Computed values

## trigonal PtSe<sub>2</sub>(0001) on a hexagonal BeO(11-20) substrate
r2SCAN+rVV10 results
shortest interatomic distance across the interface: 2.98 Å
interfacial dipole: -0.125 eV